r2SCAN+rVV10 and r2SCAN predicts that BaPo (space group Fm-3m) has a scattering efficiency per unit path length and solid angle of the strongest Raman peak of 0 ×10⁻⁹ per cm per sr, a total Raman scattering efficiency S of 0 ×10⁻⁹ per cm per sr and an average ion-clamped dielectric constant of 6.10.